Within r2SCAN+D4, Lu2CBr2 [R-3m] is found to have an effective mass of electrons of 0.51 m_0.

ZnMgSSe [P3m1, no. 156] (P = 3 GPa) was studied in DFT-PBEsol, where its effective mass of electrons equals 0.18 m_0.